Simulation summary

formula; symmetry; functional; result
Pd3S; Cmcm, No. 63; r2SCAN; "volume of the conventional unit cell 252.5 Å³; number of formula units Z 4"
In3B4N6As; R3m, No. 160; r2SCAN; unit cell volume (hexagonal axes, Z = 3) 468.0 Å³
Ta11NbCr4; Pm-3m, No. 221; PET-OMat-S (machine-learned potential); "unit-cell volume 265.9 Å³; number of formula units Z 1"
RuPd5; P-62m, No. 189; r2SCAN+rVV10; "cell volume (6 atoms) 86.98 Å³; volume per atom 14.50 Å³"
TiHfCN; R3m; r2SCAN; unit cell volume (hexagonal axes, Z = 3) 131.5 Å³
melilite-type Ba2MgGe2O7; -; HSE06; volume of the conventional unit cell (24 atoms) 392.2 Å³
BiS2; C2/m, No. 12; rev-vdW-DF2; "volume of the unit cell 573.8 Å³; number of formula units Z 8"
HfZr5C4; C2/m; r2SCAN; "volume of the unit cell 310.6 Å³; number of atoms in the cell 20"
Ti5Fe4Sb4; R3m; r2SCAN; "unit cell volume (hexagonal axes) 659.1 Å³; number of formula units Z 3; volume per atom 16.90 Å³"
Ta6GaSb; Pm-3; mBEEF; "unit cell volume 137.9 Å³; number of atoms in the cell 8"
hexagonal perovskite Ba5Ta4O15; -; MACE-MPA-0 (machine-learned potential); "cell volume 359.2 Å³; number of formula units Z 1"
Rb2CdSiTe4; I-42m; PET-OMAD-S (machine-learned potential); volume of the unit cell (Z = 2) 543.0 Å³